Calculated properties

YGaH6 (R-3m) by PET-MAD-S 1.6 (machine-learned potential) -> shear modulus (Hill average) 23.76 GPa, Young's modulus (Hill average) 61.81 GPa, elastic constant C11 115.6 GPa, elastic constant C12 34.86 GPa, elastic constant C13 14.40 GPa, elastic constant C33 109.1 GPa
CrO6PtSb (P4_2nm, no. 102) by r2SCAN+U -> bulk modulus 236 GPa